* trigonal Ba3SrNb2O9 (P-3m1, No. 164), -4.5% (10-10) biaxial strain, out-of-plane dimension fixed: r2SCAN+D3(BJ)+SOC energy relative to the unstrained structure 57.17 meV/atom, average in-plane stress (σ_xx + σ_yy)/2 (tensile > 0) -15.27 GPa
* tetragonal Mg2Sc2Ni (I4/mmm, No. 139), biaxially strained by +2% in the (001) plane: MACE-MPA-0 (machine-learned potential) energy relative to the unstrained structure 4.527 meV/atom, average in-plane stress (σ_xx + σ_yy)/2 (tensile > 0) 1.765 GPa
* monoclinic niobium diarsenide (C2/m, No. 12), biaxially strained by +0.5% in the (001) plane: r2SCANh+SOC energy relative to the unstrained structure 0.836 meV/atom, average in-plane stress (σ_xx + σ_yy)/2 (tensile > 0) 1.484 GPa
* triclinic SnGe7Si4 (P1, No. 1), biaxially strained by +1.6% in the (001) plane: MACE-MPA-0 (machine-learned potential) energy relative to the unstrained structure 5.270 meV/atom, average in-plane stress (σ_xx + σ_yy)/2 (tensile > 0) 2.220 GPa